Simulation summary

GaAlN2 (#31)
functional: PET-OMat-S (machine-learned potential)
unit cell volume: 89.43 Å³
number of formula units Z: 2
volume per atom: 11.18 Å³

NbCo2B2 (Fmmm)
functional: DFT (LDA)
unit cell volume: 185.8 Å³
number of formula units Z: 4